{"formula": "NaLiCa2Tl2Sn2", "sg": "P-4m2, no. 115", "xc": "r2SCAN+D3(BJ)-ATM", "unit cell volume [Å³]": 208.0, "number of formula units Z": 1}
{"formula": "Ca2CdO3", "sg": "P-3m1, no. 164", "xc": "PBEsol+D3(BJ)", "unit-cell volume (6 atoms) [Å³]": 78.15}
{"formula": "Ba2SrCaO8", "sg": "Immm, no. 71", "xc": "GGA-PBEsol", "unit-cell volume [Å³]": 349.5, "number of formula units Z": 2, "volume per atom [Å³]": 14.56}
{"formula": "Na4LiI5", "sg": "Immm, no. 71", "xc": "PET-OMat-S (machine-learned potential)", "unit cell volume [Å³]": 667.9, "number of formula units Z": 2}